Compound, Symmetry, System, Theory, Remark, Result
Na4La3ScTe8, R-3m, -, r²SCAN+rVV10, -, mean Bader atomic volume of sodium 10.3 Å3; mean Bader atomic volume of lanthanum 23.3 Å3; mean Bader atomic volume of scandium 12.6 Å3; mean Bader atomic volume of tellurium 50.2 Å3
SrSnF4, P4/nmm, -, r2SCAN, -, compression modulus 27 GPa
"a-HfO2 with a crystalline CrTa overlayer, with 7 interfacial O atoms per nm²", -, -, r²SCAN with HSE06 band edges, a learned potential made the glass; doubtful, hole Schottky barrier 3.715 eV
NiAs-type NbS, P63/mmc, -, HSE06, -, softest optical mode frequency at q = 0 (negative if unstable) 152.6 1/cm
monoclinic Sr2Sb2O2Te3, C2/m, n-type conduction, HSE06 + SOC, -, thermoelectric power at 600 K and a carrier density of 1e+18 cm⁻³ -528 μV/K; thermoelectric power at 600 K and a carrier density of 1e+19 cm⁻³ -415 μV/K; thermoelectric power at 600 K and a carrier density of 1e+20 cm⁻³ -225 μV/K; thermoelectric power at 600 K and a carrier density of 1e+21 cm⁻³ -90 μV/K
hexagonal cadmium sulfide (CdS), P6_3mc, "phosphorus incorporated on the sulfur sublattice (P_S), site 2a at 0 0 0.19", HSE06, -, charge-state transition level (2+/+) referenced to the VBM 0.30 eV; charge-state transition level (2+/+) under the CBM 1.88 eV; charge-state transition level (+/0) referenced to the VBM 0.73 eV; charge-state transition level (+/0) under the CBM 1.45 eV; charge-state transition level (0/-) referenced to the VBM 0.90 eV; charge-state transition level (0/-) under the CBM 1.28 eV
orthorhombic sodium yttrium borohydride (NaY(BH4)4), C222_1, -, r2SCAN, -, hole effective mass along the a axis 3.0 m_e; hole effective mass along c 9.4 m_e; mh* along b 19 m_e
BaPdAu11, C2/m, -, r2SCAN, -, mean Bader atomic volume of barium 23.2 Å3; mean Bader atomic volume of palladium 16.0 Å3; mean Bader atomic volume of gold 19.5 Å3
monoclinic Ni2Al9, P2_1/c, "neutral aluminum vacancy (V_Al) (site 5 of 5), 44-atom cell, Al-rich", SG4, doubtful: it includes the strain energy of another functional's geometry, E_f 1.33 eV
monoclinic La11Y5O24, C2, -, r2SCAN, -, me* 0.69 m_e
orthorhombic CrIrTe, Cmcm, -, LDA, -, cell volume per atom 18.9 Å^3/atom
rhombohedral ZnAlSbTe, R3m, -, r²SCAN and r²SCAN+rVV10, signs depend on the cell's orientation, r33 -2.77 pm/V; r22 2.15 pm/V; r13 1.79 pm/V; r51 1.77 pm/V
monoclinic CaZrCl6, C2/m, -, r²SCAN+rVV10, -, principal EFG component Vzz at the Ca site -1.49 ×10²¹ V/m²; (Vxx − Vyy)/Vzz at the Ca site 0.08; Ca quadrupolar coupling constant CQ (absolute value) 1.47 MHz; position of the highest-frequency peak in the calcium NQR spectrum 0.315 MHz; principal EFG component Vzz at the Zr site -1.16 ×10²¹ V/m²; (Vxx − Vyy)/Vzz at the Zr site 0.20
glassy Al42.86N14.29O42.86, -, oxygen vacancy (V_O), HSE06, this method missed its lab check in oxides; a learned potential made the glass, "standard deviation over sites of the vertical charge transition level above the VBM, charge +1 to +2 0.62 eV; standard deviation over sites of the vertical charge transition level above the VBM, charge +1 to 0 0.57 eV; standard deviation over sites of the vertical charge transition level above the VBM, charge 0 to +1 0.81 eV; standard deviation over sites of the vertical charge transition level above the VBM, charge -1 to 0 0.27 eV; standard deviation over sites of the vertical charge transition level above the VBM, charge -2 to -1 0.43 eV"
orthorhombic Y2NiPd, Pmc2_1, -, r2SCAN, -, interband contribution to ε2 at 0.5 eV 44; interband contribution to ε2 at 0.75 eV 49; interband contribution to ε2 at 1 eV 33; interband contribution to ε2 at 1.25 eV 28; interband contribution to ε2 at 1.5 eV 23; interband contribution to ε2 at 2 eV 18
tetragonal Na2GeMoN4, I-4, +0.8% uniaxial strain along [001], PBEsol, without LO-TO splitting, highest optical phonon frequency at Γ 958 1/cm
hexagonal RhPtZn4Ge2, P-6m2, -, r2SCAN, -, formation energy per atom -0.31 eV/atom
Li2LaAtO6, R-3, -, r2SCAN, -, La quadrupolar coupling constant CQ (absolute value) 94.6 MHz; position of the highest-frequency peak in the lanthanum NQR spectrum 20.3 MHz; principal EFG component Vzz at the At site 0.175 ×10²¹ V/m²; (Vxx − Vyy)/Vzz at the At site 0.00; principal EFG component Vzz at the O site 14.3 ×10²¹ V/m²; (Vxx − Vyy)/Vzz at the O site 0.06
rhombohedral Sc4Ru2RhSn, R-3m, -, r2SCAN, -, modulus of rigidity (G) 51.6 GPa; modulus of elasticity 137 GPa; lateral contraction ratio ν 0.33; crystal density 7.09 g/cm^3; B 133 GPa; universal anisotropic index 0.40
tetragonal Ba2PtH4, I4/mmm, on the lattice of Sr2PtH4, HSE06, -, calculated bandgap energy 2.46 eV
triclinic Mg4MnN4, P-1, -, r2SCAN, -, maximum local spin magnetic moment μ_spin within a sphere 2.25 Bohr magnetons
rhombohedral germanium carbide (GeC), R3m, -, HSE06, -, calculated minimum vertical band gap 4.309 eV
monoclinic Y2SSe2, C2/m, -, HSE06, -, calculated minimum vertical band gap 2.725 eV
monoclinic silver zinc phosphate (AgZnPO4), P2_1, "oxygen vacancy (V_O), site 2a at 0.23 0.17 0.68, in equilibrium with the phases into which the crystal would decompose", r²SCAN with HSE06 band edges, further charges may be stable, formation energy with the Fermi level at midgap 3.20 eV